First-principles data

Compound; Space group; Theory; EFG Vzz (Br) [×10²¹ V/m²]; (Vxx − Vyy)/Vzz at the Br site; Magnitude of e²qQ/h at the Br site [MHz]; Br NQR frequency ν_NQR (highest line) [MHz]
C22H13BrO3; P-1; r²SCAN+rVV10; 73.9; 0.17; 551; 277